First-principles data

Calculations on KMnBi (No. 129) with LAK yield a net moment of 0.00 μB per formula unit.
Calculations on Mn2VPN4 (No. 4) with r2SCAN (remark: the magnetic order is undecided) yield a net moment of 0.00 μB per formula unit.
Calculations on AgVW2O8 (No. 15) with PBE+U (remark: another spin order may be lower) yield a net moment of 2.00 μB per formula unit.
With r2SCAN+rVV10, we obtain for CdSe2O5 (No. 15) a net moment of 0.00 μB per formula unit.
With r2SCAN+rVV10, we obtain for Mg3AgSb3 (No. 129) a net moment of 0.00 μB per formula unit.
With PBEsol, we obtain for FrTlMnF5 (No. 47) a net moment of 0.00 μB per formula unit.
With r2SCAN+U, we obtain for BaSrCo2O5 (No. 123) a net moment of 0.00 μB per formula unit.
With HSE06, we obtain for HgSbO3 (P-31m) a net moment of 0.00 μB per formula unit.